Calculated properties

When the (100) facet of Sc5ZrNi4 intermetallic [P4/mmm, no. 123] (ZrNi4-terminated, with 5 Sc beneath) is calculated with r²SCAN, the WF is 4.03 eV.